Computed values

r2SCAN gives Sr2CeO4 in Pbam (at 300 K) a median phonon mean free path for heat conduction of 35 nm, a median vg (heat carriers) of 2.7 km/s and a median τph (heat carriers) of 11 ps.
r2SCAN+rVV10 predicts that CsAs2Te4 in P1 has an average volume of cesium atoms by Bader partitioning of 38.9 Å3, an average volume of arsenic atoms by Bader partitioning of 27.1 Å3 and an average volume of tellurium atoms by Bader partitioning of 41.7 Å3.
r2SCAN+U predicts that BaMn3B4O12 in R32 has a Drude plasma frequency of 0.92 eV, a vF,rms of 1.59 ×10⁵ m/s, a ρ0 × λ of 96.4 ×10⁻¹⁶ Ω m², a minimum unscreened plasma frequency of 0.80 eV, a largest principal value of ωp of 1.13 eV and a product of resistivity and electron mean free path along the most favourable axis of 64.2 ×10⁻¹⁶ Ω m².
HSE06 predicts that Te impurity on the Ge site at the Al(001)/Ge(001) interface (at a coverage of 1.55 × 10¹⁴ atoms cm⁻²) (remark: a lone dopant may differ; an idealized interface; the same calculation in r2SCAN failed its lab check) has a ΔφBn, doped minus clean interface of -0.03 eV.
AMSET (on HSE06's bands) gives In5As3P2 in Imm2 a μe in the photodiode of 5567.1 cm²/Vs and a μp in the photodiode of 207.7 cm²/Vs.
r2SCAN+rVV10 predicts that LiSbO2 in P2_1/c has a mean atomic volume of 14.2 A^3/atom.
PBEsol gives NiSm3Si2 in Pnma (wavelength: 633, thickness: 10) a plasma energy (minimum over polarisation directions) of 1.31 eV, a ratio of the second-largest to the largest principal plasma energy of 0.82, an optical reflectivity at a wavelength of 633 nm of 51 %, a localized surface plasmon resonance quality factor −ε1/ε2 at 633 nm of 0.00, a CIE L* of 75 and a CIELAB red–green component of 2.
PBEsol gives AlAuNb in P-6m2 a mean atomic volume of 16.6 A^3/atom.
HSE06 with spin–orbit coupling gives holes in La3BO3N2 in Pnma a Seebeck coefficient α for a doping density of 1e+18/cm³ at 900 K of 706 uV/K, a Seebeck coefficient α for a doping density of 1e+19/cm³ at 900 K of 507 uV/K, a Seebeck coefficient α for a doping density of 1e+20/cm³ at 900 K of 312 uV/K and a Seebeck coefficient α for a doping density of 1e+21/cm³ at 900 K of 132 uV/K.
r2SCAN with HSE06 band edges predicts that F on O's site in KC3O4N3 in C2/m (site 8j at 0.19 0.25 0.69, in equilibrium with the phases into which the crystal would decompose) (remark: further charges may be stable) has a defect formation energy ΔHD,q (q = +1, EF = EV) of 0.68 eV and a defect formation energy ΔHD,q (q = -1, EF = EV) of 2.31 eV.
r2SCAN predicts that the 121Sb Mössbauer effect in DyLi3Sb2 in P-3m1 has a Sb Mössbauer shift δ (w.r.t. InSb) of 1.75 mm/s, a quadrupole coupling eQV_zz at the Sb site of -0.28 mm/s, a principal component of the electric field gradient at the antimony site of 0.63 ×10²¹ V/m² and a ηQ(Sb) of 0.00.
r2SCAN+rVV10 predicts that Rb3Ce2ScS6 in C2/m has a Ce local moment of 0.99 μB.